| formula | symmetry | theory | effective density of valence states at 300 K [per cm³] | distance to the next valence band of its spin [eV] | distance to the valence top of the other spin [eV] |
|---|---|---|---|---|---|
| NaSnMoF6 | P-31c | r2SCAN+U | 5.6e+19 | 0.31 | 0.82 |
| Mn(SeO3)2 | P21/c | r2SCAN+U | 1.5e+20 | 0.00 | 0.24 |